With DFT-r2SCAN, we obtain for Mn3Ru3GaGe [P-6m2] a cell volume per atom of 14.0 Å^3/atom.

With DFT-r2SCAN, we obtain for Au2 Nb1 S4 V1 [P-6m2, no. 187] a cell volume per atom of 18.1 Å^3/atom.